Simulation summary

crystal; symmetry; theory; remark; result
BaThTe2; #194; DFT-r2SCAN; -; unit cell volume (8 atoms) 290.7 Å³
Cu7Ru; Fm-3m; DFT-PBEsol; -; cell volume (32 atoms) 376.3 Å³
BaPb2O3; #71; MACE-MPA-0 (machine-learned potential); -; conventional cell volume (12 atoms) 233.5 Å³
Sr2LuBiO6; #14; DFT-r2SCAN; -; "unit cell volume (Z = 2) 290.2 Å³; volume per atom 14.51 Å³"
Pd3CoS2Te2; P3m1; AM05; -; volume of the unit cell (8 atoms) 139.8 Å³
LiBeF3; #148; r²SCAN+rVV10; -; unit-cell volume (hexagonal axes, 180 atoms) 2558 Å³
AgCo2Ni; P4mm; EAM (force field); -; "unit-cell volume (4 atoms) 51.39 Å³; volume per atom 12.85 Å³"
Th3Zr3CN5; #8; DFT-r2SCAN; -; "cell volume V 351.1 Å³; number of formula units Z 2"
SiSn; #51; PET-OMAD-S (machine-learned potential); -; "unit cell volume 106.6 Å³; number of atoms in the cell 4"
cubic SrMoO3; Pm-3m; DFT-r2SCAN; -; "cell volume V 62.80 Å³; number of atoms in the cell 5"
CuMnS2; #122; DFT-r2SCAN; -; "volume of the unit cell 303.0 Å³; number of formula units Z 4"
Ti2IrCu; #123; DFT-r2SCAN; -; "cell volume V 58.36 Å³; number of atoms in the cell 4"
Cs2LiBiCl6; #225; DFT-r2SCAN; -; "volume of the unit cell 1194 Å³; number of formula units Z 4"
CaO2; #15; DFT (LDA); -; cell volume (Z = 4) 140.0 Å³
CaMg4Sc; #187; DFT-PBEsol; -; volume of the conventional unit cell (Z = 2) 301.1 Å³
NiCuAl3; #156; DFT-PBE; -; "unit cell volume (Z = 1) 71.94 Å³; volume per atom 14.39 Å³"
BaPdO3; #186; DFT-r2SCAN; -; cell volume (10 atoms) 150.9 Å³
CaMn2As2; I4/mmm; DFT-r2SCAN; -; unit cell volume (Z = 2) 204.5 Å³
BaPd3O4; #223; DFT-r2SCAN; -; conventional cell volume (Z = 2) 213.5 Å³
Sc8Au6InGa; #12; DFT-r2SCAN; -; "conventional cell volume 631.5 Å³; number of formula units Z 2; volume per atom 19.73 Å³"
In3GaO6; #33; DFT-r2SCAN; -; cell volume (40 atoms) 509.2 Å³
TiPd2; #139; EAM (force field); doubtful: it relaxed to a cell whose proportions differ from the given one's by over 8%; "unit-cell volume 97.61 Å³; number of formula units Z 2; volume per atom 16.27 Å³"
MgAl2SnSb4; #121; r²SCAN+rVV10; -; "conventional cell volume 505.3 Å³; number of formula units Z 2"
NaEuHfNbO6; #216; DFT-r2SCAN; -; cell volume (40 atoms) 525.6 Å³
Cs2ThCl4I2; C2/m; SevenNet-0+D3(BJ) (machine-learned potential); -; "conventional cell volume 687.3 Å³; number of formula units Z 2; volume per atom 38.18 Å³"
chalcopyrite CdSiSb2; -; DFT (LDA); -; "unit cell volume 459.0 Å³; number of atoms in the cell 16; volume per atom 28.69 Å³"
Mg9Se8I2; #166; r²SCAN+rVV10; -; "volume of the unit cell (hexagonal axes, 57 atoms) 1268 Å³; volume per atom 22.25 Å³"
NbMo2; P-3m1; DFT-PBEsol; -; "unit-cell volume (3 atoms) 47.86 Å³; volume per atom 15.95 Å³"
Ta2Mo2O11; #166; DFT-r2SCAN; -; "conventional cell volume (hexagonal axes, Z = 3) 707.9 Å³; volume per atom 15.73 Å³"
LaCoO3; #62; r²SCAN+U; -; conventional cell volume (20 atoms) 238.6 Å³
TiAlCo2; #123; PET-OMat-S (machine-learned potential); -; unit cell volume (4 atoms) 49.51 Å³
Th3Si5; #189; r²SCAN+rVV10; -; "volume of the unit cell 173.4 Å³; number of formula units Z 1; volume per atom 21.67 Å³"